* YNi₂Ir₃ (P6/mmm): DFT-r2SCAN ρλ product along the least favorable axis 11.1 ×10⁻¹⁶ Ω m²
* CdI2-type HfSe₂: LDA+SOC (remark: doubtful: the gap is so narrow that the bands may be crossed or inverted) calculated band-gap energy 0.14 eV; vs experimental value: band gap 1.13 eV (CdI2 type, indirect, optical absorption)
* Ti₃Pt₅ (Fmmm): DFT-r2SCAN DOS at the Fermi level (SOC included) 0.47 per eV per atom, cohesive energy with SOC 5.90 eV per atom
* cubic RuSe₂, vacancy on the Se sublattice: r²SCAN with HSE06 band edges trap level Et − Ev (0/+1) 0.76 eV, donor ionization energy (0/+1) 0.50 eV
* ScCrO3 (Pnma), Sc 2p3/2 core level: DFT-HSE06 core-level-to-VBM binding energy difference 398.86 eV
* NaLiPbGeBr3Cl3 (R3), 1 + 1 superlattice: DFT-HSE06 calculated band-gap energy 4.23 eV
* Ba₅OSe₄ (I4), hole transport: HSE06 + spin-orbit coupling Seebeck coefficient S at T = 600 K and doping concentration 1e+18 cm⁻³ 666 μV K⁻¹, Seebeck coefficient S at T = 600 K and doping concentration 1e+19 cm⁻³ 469 μV K⁻¹, Seebeck coefficient S at T = 600 K and doping concentration 1e+20 cm⁻³ 280 μV K⁻¹, Seebeck coefficient S at T = 600 K and doping concentration 1e+21 cm⁻³ 121 μV K⁻¹
* HgBe₅S₃Se₃ (P3m1): evGW0@r²SCAN calculated band-gap energy 2.62 eV
* LiMoO₂(PO₄) (Pbcn): DFT-r2SCAN calculated lowest direct bandgap 2.83 eV
* KFe₂Mo₂O₁₀H₃ (C2/m): r²SCAN+U average spin moment ms per Fe site including the moments it induces 4 Bohr magnetons
* K₃I₂Br (P-3m1): r²SCAN shifted to the HSE06 gap + spin-orbit coupling long-wavelength refractive index 1.69, high-frequency dielectric constant 2.87, real refractive index (589 nm) 1.73, static electronic birefringence 0.002, optical birefringence at 589 nm 0.003, Abbe number Vd 29
* Tl2HgUBr8 (P2/m): r²SCAN+U shortest Hg–Br distance 2.46 Å, shortest U–Br distance 2.78 Å, shortest Tl–Br distance 3.19 Å
* HgBe₃S₃Se (R3m), +2% [11-20] uniaxial strain: DFT-r2SCAN minimum optical phonon frequency ω_min at the Γ point (imaginary modes negative) 35.99 1/cm, mean clamped-ion dielectric constant 5.906, directionally averaged long-wavelength refractive index 2.430
* WSi2 on AlSb(110): DFT-r2SCAN interfacial energy 1.84 J/m²
* alpha-Al₂O₃ (R-3c), defect pair of C on the Al site and Ga on the Al site: DFT-r2SCAN (remark: C_Al–Ga_Al(-1) has rearranged away from the named sites) metastable acceptor ionization energy (-1/0) 4.02 eV, metastable trap level Et − Ev (-2/-1) 5.44 eV
* SrNi3Al2 (P6/mmm), Zn substituting for Al, 1 in 12: DFT-r2SCAN a 5.391 Å, c-axis lattice parameter 3.749 Å, mean distance between the dopant and its 6 nearest neighbours 2.450 Å, per-atom volume change ΔV/V0 -0.189 %
* NiAs-type PtSn (P6₃/mmc), (10-10) slab, Sn termination above 2 Pt: DFT-r2SCAN azimuthally averaged tensile surface stress -0.7 N/m
* Sr₂Au₇Zn₁₂ (P-6): DFT-r2SCAN formation energy per atom -0.38 eV per atom
* a-Hf₃₁La₆.₈O₄₂.₃N₁₉.₉: r²SCAN+rVV10 (remark: a learned potential made the glass) mass density 9.170 g/cm3, E-modulus 146.583 GPa, mean coordination of the cations 6.088, average bond length 2.208 Å, formation energy -3.070 eV per atom
* MgTaCu₄ (F-43m): EAM (force field) minimum optical phonon frequency ω_min at the Γ point (imaginary modes negative) 62.51 1/cm
* Pb₇Cl₂F₁₂ (P-6): r²SCAN shifted to the HSE06 gap photon energy hν at the 1 per micron onset of direct absorption 5.47 eV, calculated absorption onset energy minus bandgap 0.08 eV, photon energy hν at the 10 per micron onset of direct absorption 5.71 eV, linear absorption coefficient (direct transitions, 589 nm) 0.00 per μm, ideal solar cell efficiency for a 0.5 μm thick absorber with direct absorption only 0.0 %
* LaTa₇O₁₉ (P-6c2): r²SCAN with independent particles and HSE06's gap, at 589 nm birefringence Δn at 589 nm for a photon energy below the direct gap 0.076, refractive index at 589 nm (for photon energies below the direct gap) 2.22
* Ti₂CSn MAX phase: DFT-r2SCAN calculated band-gap energy 0.00 eV
* Sr₂MnNbO₆ (I4/mmm): r²SCAN+U (remark: has imaginary modes; without LO-TO splitting) top zone-centre optical mode 850 1/cm
* YZn₂Ga₂ (I4/mmm): DFT-r2SCAN cell volume per atom 17.9 Å^3/atom
* Er5Au2Sb (I4/mcm): DFT-r2SCAN Bader volume averaged over Er sites 19.1 Å^3, Bader volume averaged over Au sites 32.8 Å^3, Bader volume averaged over Sb sites 40.7 Å^3
* EuMg₂Bi₂ (P-3m1): r²SCAN+rVV10 elastic constant C11 77.8 GPa, elastic constant C12 24.7 GPa, elastic constant C13 21.5 GPa, elastic constant C33 66.4 GPa, elastic constant C44 30.5 GPa, elastic constant C14 6.8 GPa
* K3LuV2O8 (P-3m1), electrons: r²SCAN + spin-orbit coupling Seebeck coefficient S at room temperature and doping concentration 1e+18 cm⁻³ -607 μV K⁻¹, Seebeck coefficient S at room temperature and doping concentration 1e+19 cm⁻³ -410 μV K⁻¹, Seebeck coefficient S at room temperature and doping concentration 1e+20 cm⁻³ -227 μV K⁻¹, Seebeck coefficient S at room temperature and doping concentration 1e+21 cm⁻³ -88 μV K⁻¹
* LaIrPt (Imma): DFT-r2SCAN minimum optical phonon frequency ω_min at the Γ point (imaginary modes negative) 57.92 1/cm
* NbPd₄ (I4/m): DFT-PBEsol cell volume per atom 14.9 Å^3/atom
* P42/mnm CrO2(100) on P21/c ZrO2(110): r²SCAN+rVV10 with HSE06 band edges (remark: this method failed a lab check: a barrier's change between two metals on one substrate) ΦBn 3.63 eV, ΦBp 1.57 eV
* beta-ReCl4 (P2/c): r²SCAN+rVV10 band gap pressure coefficient -61.0 meV/GPa, calculated dE_g/d ln V 0.94 eV, calculated volume deformation potential of the minimum direct band gap 0.60 eV, d ln M/d ln V 0.21, bulk modulus of elasticity 15.5 GPa